We ran DFT (r2SCAN) on SrPdScSe3 [Cmcm] and found that its imaginary part of the dielectric constant due to interband transitions at 0.5 eV is 11, its imaginary part of the dielectric constant due to interband transitions at 0.75 eV is 9.1, its imaginary part of the dielectric constant due to interband transitions at 1 eV is 6.0, its imaginary part of the dielectric constant due to interband transitions at 1.25 eV is 1.9, its imaginary part of the dielectric constant due to interband transitions at 1.5 eV is 2.2 and its imaginary part of the dielectric constant due to interband transitions at 2 eV is 4.4.
We ran hybrid DFT (HSE06) on ZnSi₇P₂ [P4̄m2, tetragonal] and found that its theoretical minimum vertical gap between the valence and conduction bands is 0.85 eV, its density ρ is 2.73 g/cm3 and its E_hull (compound itself excluded from the hull) is 32 meV atom⁻¹.
We ran DFT (r2SCAN) on BeAg₂GeSe₄ [I4̄, tetragonal] and found that its vibrational contribution to the free energy at 50 K is 31 meV atom⁻¹, its vibrational contribution to the free energy at 100 K is 25 meV atom⁻¹, its vibrational contribution to the free energy at 200 K is 1 meV atom⁻¹, its vibrational contribution to the free energy at 298 K is -33 meV atom⁻¹, its vibrational contribution to the free energy at 600 K is -180 meV atom⁻¹ and its vibrational contribution to the free energy at 1000 K is -434 meV atom⁻¹.
We ran DFT (r2SCAN) on ZnRh [Pm3̄m, cubic] and found that its Rh-4d N(E_F) per eV per Rh atom is 0.69 and its Zn-3d N(E_F) per eV per Zn atom is 0.023.